{"formula": "VCrRhPt", "sg": "I-4m2", "xc": "r²SCAN", "formation energy [eV/atom]": -0.4}
{"formula": "CdAl4Sb4S", "sg": "R3m", "xc": "r2SCAN+rVV10", "formation energy [eV/atom]": -0.4}
{"formula": "Pb4SnSSe4", "sg": "R3m", "xc": "PET-MAD-S 1.6 (machine-learned potential)", "formation energy [eV/atom]": -0.6}
{"formula": "FePdP6", "sg": "C2/m", "xc": "r²SCAN", "formation energy [eV/atom]": -0.4}
{"formula": "ScHf3Al8", "sg": "P3m1", "xc": "r²SCAN", "formation energy [eV/atom]": -0.5}
{"formula": "Co2PtPdNi4", "sg": "Pmm2", "xc": "MACE-MPA-0 (machine-learned potential)", "formation energy [eV/atom]": 0.0}
{"formula": "Ca4Sc6O13", "sg": "I-43m", "xc": "MACE-MPA-0 (machine-learned potential)", "formation energy [eV/atom]": -3.3}
{"formula": "MgCd7S8", "sg": "P3m1", "xc": "HSE06", "remark": "doubtful: it includes the strain energy of another functional's geometry", "formation energy [eV/atom]": -0.9}
{"formula": "bonattite (CuSO4·3H2O)", "xc": "r2SCAN+U+rVV10", "formation energy [eV/atom]": -1.2, "experiment": "formation enthalpy -1684.3 kJ/mol for CuSO4(H2O)3 (bonattite, 298.15 K)"}
{"formula": "Pt4ZnO8", "sg": "R-3m", "xc": "WC", "remark": "doubtful: it includes the strain energy of another functional's geometry", "formation energy [eV/atom]": -0.5}
{"formula": "MgRhNiIn", "sg": "F-43m", "xc": "MS-B86bl", "formation energy [eV/atom]": -0.4}
{"formula": "Li4Ba3Bi4", "sg": "Immm", "xc": "r2SCAN+rVV10", "formation energy [eV/atom]": -1.0}
{"formula": "La15MoO16Se3S8Cl", "sg": "Pm", "xc": "r²SCAN", "formation energy [eV/atom]": -3.0}
{"formula": "hexagonal ReB2", "xc": "revPBE", "formation energy [eV/atom]": -0.4}
{"formula": "Li4RhH6", "sg": "R-3c", "xc": "r²SCAN", "formation energy [eV/atom]": -0.4}
{"formula": "Ta4Ir", "sg": "I4/m", "xc": "r²SCAN", "formation energy [eV/atom]": -0.3}
{"formula": "Ni12CuGe3", "sg": "P4/mmm", "xc": "r²SCAN", "formation energy [eV/atom]": -0.2}
{"formula": "Ta2Ni3Pt4", "sg": "C2/m", "xc": "r²SCAN", "formation energy [eV/atom]": -0.6}
{"formula": "AgZnGa5", "sg": "C2/c", "xc": "r²SCAN", "formation energy [eV/atom]": 0.1}
{"formula": "SnSi5", "sg": "I-4m2", "xc": "PET-OMAD-S (machine-learned potential)", "formation energy [eV/atom]": 0.1}
{"formula": "Ag3AsSe4", "sg": "P-43m", "xc": "PET-MAD-S 1.6 (machine-learned potential)", "formation energy [eV/atom]": -0.1}
{"formula": "ordered ReSe1.5S0.5", "sg": "P-1", "xc": "r2SCAN+rVV10", "formation energy [eV/atom]": -0.5}
{"formula": "W4SO7", "sg": "R3", "xc": "revTPSS", "remark": "doubtful: it includes the strain energy of another functional's geometry", "formation energy [eV/atom]": -1.3}
{"formula": "Mo12(CN)N8", "sg": "Imm2", "case": "non-spin-polarized", "xc": "r²SCAN", "formation energy [eV/atom]": -0.1}
{"formula": "Cr2MoVN4", "sg": "P3m1", "xc": "r²SCAN", "formation energy [eV/atom]": -0.7}
{"formula": "ErI2Br", "sg": "C2/m", "xc": "r2SCAN+rVV10", "formation energy [eV/atom]": -1.8}
{"formula": "Ga2Te3", "sg": "I-4", "xc": "r2SCAN+rVV10", "formation energy [eV/atom]": -0.3, "experiment": "Ga2Te3 (α, F-43m): formation enthalpy -239 kJ/mol"}
{"formula": "Sc5W2C7", "sg": "Cmmm", "xc": "r2SCAN+rVV10", "formation energy [eV/atom]": -0.6}
{"formula": "ordered Sb2Se0.5S0.5", "sg": "P-1", "xc": "rVV10", "formation energy [eV/atom]": 0.0}
{"formula": "Ta5Ru3", "sg": "Cmmm", "xc": "r²SCAN", "formation energy [eV/atom]": -0.4}
{"formula": "TiMnFe2Ir2Al2", "sg": "I-4", "xc": "GGA-PBEsol", "formation energy [eV/atom]": -0.6}
{"formula": "CsCuUS3", "sg": "Cmcm", "xc": "r2SCAN+rVV10", "formation energy [eV/atom]": -1.5}